| crystal | symmetry | functional | energy difference ΔE with respect to the Pmc21 ordered configuration [meV/atom] |
|---|---|---|---|
| In2AsSb | P1 | r2SCAN | 8.279 |